Computed values

We ran r²SCAN with HSE06 band edges on Mg vacancy in SrLaMgTaO6 [Pc] and found that its transition level below conduction band (+4/+3) is 5.04 eV, its transition level below conduction band (+3/+2) is 4.76 eV, its transition level above valence band (+2/-1) is 1.22 eV and its transition level below conduction band (+2/-1) is 4.58 eV.

When Cs2NaVO4 [P2_1/m] is calculated with DFT-HSE06, the electronic permittivity is 2.86, the refractive index is 1.69, the birefringence is 0.023, the reflectance below the gap is 0.066 and the electronic polarisability is 14.1 Å³ per formula unit.

When Sr3P6O6N8 [P-3] (300 K) is calculated with DFT-r2SCAN, the frequency below which heat is carried (50%) is 66 cm-1 and the frequency below which heat is carried (90%) is 521 cm-1.

When MgB4 [Pnma] is calculated with DD-RSH-CAM, the calculated excess of the least direct gap over the band gap by DD-RSH-CAM is 0.39 eV.

When TaCoAg2Al4 [P4/mmm] is calculated with MACE-MPA-0 (machine-learned potential), the formation energy is -0.14 eV/atom.

We ran r²SCAN+rVV10 on Sc3InS6 [R3] and found that its formation energy is -1.82 eV/atom.

When Th6Mg23 [Fm-3m] is calculated with DFT-r2SCAN, the highest phonon frequency is 322 cm-1, the mean phonon frequency is 169 cm-1, the Debye temperature of the mean phonon frequency is 324 K, the widest phonon gap is 19 cm-1, the zero point energy is 31.4 meV/atom and the isochoric specific heat at 298 K is 0.348 J/(g K).

We ran DFT-r2SCAN on Dy2OS2 [Pnma] and found that its strongest infrared line is 189 cm-1, its strongest infrared line's intensity is 606 km/mol, its total infrared intensity is 3338 km/mol and its highest polar longitudinal frequency is 538 cm-1.

When the lithium interstitial in a-Al2O3 (site-averaged value, EF = Ev, μ(Li) = E(bcc Li) per atom) is calculated with DFT-r2SCAN (remark: the same calculation in HSE06 failed its lab check; a learned potential made the glass), the formation energy (charge +1) is -3.77 eV and the formation energy (charge 0) is 0.59 eV.

When MoRh [P4/mmm] is calculated with DFT (LDA), the density of states within about 0.4 eV of the Fermi level is 0.658 states/eV per atom.

When BaMg6In4 [P-6m2] is calculated with DFT-r2SCAN, the interband ε2 (3 eV) is 11 and the interband ε2 (5 eV) is 2.2.

When Ca4Au3Ge [Pmm2] is calculated with DFT-r2SCAN, the nearest neighbours (Au–Au) is 2.87 Å, the nearest neighbours (Au–Ge) is 2.87 Å, the nearest neighbours (Ca–Ge) is 3.08 Å and the nearest neighbours (Ca–Au) is 3.09 Å.

We ran DFT-r2SCAN on AgAu2Zn3 [Cmmm] and found that its shear modulus is 23.2 GPa, its Young's modulus is 65.5 GPa, its Poisson ratio is 0.41, its density is 12.4 g/cm³, its hydrostatic bulk modulus is 123 GPa and its universal anisotropy index is 11.

When K4MgW3O12 [P-1] is calculated with DFT-r2SCAN, the electron density of states mass is 1.0 m_e, the effective density of conduction states at 300 K is 2.5e+19 per cm³, the distance to the next conduction band is 0.08 eV, the hole mass is 42 m_e, the hole density of states mass is 18 m_e and the effective density of valence states at 300 K is 2e+21 per cm³.

When antimony on the tin site in Nb2NiRuSn2 [I-42d] is calculated with DFT-HSE06 (remark: further charges may be stable), the transition level above valence band (+1/0) is 0.57 eV and the transition level below conduction band (+1/0) is 0.00 eV.

We ran r²SCAN+rVV10 with HSE06 band edges on the cubic CdS(100)/InP(100) heterojunction, lattice match 2 and found that its valence offset (film less substrate) is -0.592 eV and its conduction offset (film less substrate) is 0.136 eV. In experiments on the interface of InP with CdS, the valence band offset is 0.77 eV (in size, (100) face, crystalline CdS on InP(100), photoemission) and the conduction band offset is 0.3 eV (CdS's edge is the higher, (110) face, crystalline CdS on InP(110), photoemission).

We ran r²SCAN+rVV10 on ordered Hg0.5Cd0.5S [R3m] and found that its electron density of states mass is 0.070 m_e, its effective density of conduction states at 300 K is 4.6e+17 per cm³, its distance to the next conduction band is 2.10 eV, its hole mass is 0.76 m_e, its hole density of states mass is 1.6 m_e and its effective density of valence states at 300 K is 5e+19 per cm³.

We ran DFT-r2SCAN on LaIn [Pmma] and found that its width of hyperbolic range is 0.00 eV and its mean interband ε2 from 800 to 2500 nm is 44.

When V3W5 [Im-3m] ((110)-plane biaxial strain: +0.75%) is calculated with DFT-HSE06, the volume is 14.8 Å³/atom.

When zinc on the aluminum site in SrTaIr2Al [I-4m2] (1 of 5 replaced) is calculated with DFT-r2SCAN, the density of states within about 0.4 eV of the Fermi level is 0.649 states/eV per atom.

We ran r²SCAN+rVV10 on ordered Sr0.5Ca0.5Se [P6_3/mmc] and found that its mean Bader charge (Sr) is 1.49 e, its mean Bader charge (Ca) is 1.50 e and its mean Bader charge (Se) is -1.50 e.

We ran r²SCAN with HSE06's shift on a-Ge18.3Zr9.3Si5.7O66.7 (remark: a learned potential made the glass) and found that its calculated Tauc gap is 5.290 eV and its refractive index at 633 nm is 1.765.

We ran r²SCAN+rVV10 with HSE06 band edges on the Ba2PbO4(112)/cubic ZrO2(111) heterojunction, lattice match 2 and found that its valence offset (film less substrate) is 0.535 eV and its conduction offset (film less substrate) is -2.05 eV.

We ran PET-MAD-S 1.6 (machine-learned potential) on RbBaHgBi [F-43m] and found that its lowest optical phonon at the zone centre (negative if imaginary) is 31.89 cm⁻¹.

We ran DFT-r2SCAN on ZrTiNb2O6N2 [P-1] and found that its bulk modulus is 203 GPa.

When Rb2CuClF3 [Aea2] is calculated with r²SCAN+U, the calculated least direct gap is 3.46 eV.

We ran DFT-r2SCAN on Ta7Nb2Pd [P-1] and found that its mean Bader charge (Ta) is 0.10 e, its mean Bader charge (Nb) is 0.17 e and its mean Bader charge (Pd) is -1.07 e.

We ran DFT-r2SCAN on a PrCr2Si2C(113) slab [P4/mmm] and found that its work function is 4.02 eV.

When Sr2Pd4SnGe3 [P-4m2] is calculated with DFT-r2SCAN, the absorption of a small sphere in water (400 to 700 nm) is 37 μm²/μm³ and the absorption of a small sphere in water (700 to 1350 nm) is 4.2 μm²/μm³.

When C9H7BrO2 [P1] is calculated with r²SCAN+rVV10 shifted to the HSE06 gap, the refractive index at 589 nm (along a) is 1.70, the refractive index at 589 nm (at 45° from b) is 1.79 and the refractive index at 589 nm (at 40° from c) is 2.07.

When La5Pd2O12 [C2/m] is calculated with DFT-r2SCAN, the mean phonon frequency is 301 cm-1, the Debye temperature of the mean phonon frequency is 578 K, the widest phonon gap is 0 cm-1, the zero point energy is 56.0 meV/atom and the isochoric specific heat at 298 K is 0.354 J/(g K).

We ran DFT-r2SCAN on GeO [P2_12_12_1] and found that its mean phonon frequency (Ge) is 183 cm-1 and its mean phonon frequency (O) is 396 cm-1.